DFT results

LiLu2Cl6 (C2/m) by r²SCAN → magnetic moment 0.00 μB per atom
Zr5Nb3Cd2Al4 (Pmm2) by r²SCAN → magnetic moment 0.00 μB per atom
LiZrPd2 (P4/mmm) by r²SCAN → magnetic moment 0.00 μB per atom
RaBaO2 (Pmmn) by r²SCAN → magnetic moment 0.00 μB per atom
Zr6Co23 (Fm-3m) by r²SCAN → magnetic moment 1.15 μB per atom
PaRuGa2 (Cmcm) by GGA-PBE → magnetic moment 0.00 μB per atom
RbFePdF6 (F-43m) by r²SCAN+U → magnetic moment 0.33 μB per atom
Fe2CrO4F2 (P4_2/mnm) by r²SCAN+rVV10 (remark: the magnetic order is undecided) → magnetic moment 0.00 μB per atom
WPo3O9 (P-3) by r²SCAN+rVV10 → magnetic moment 0.00 μB per atom
CsScSe2 (R-3m) by r²SCAN → magnetic moment 0.00 μB per atom
La2C3 (I4/mmm) by r²SCAN+rVV10 → magnetic moment 0.00 μB per atom
RaSrBi (I4/mmm) by r²SCAN+rVV10 → magnetic moment 0.00 μB per atom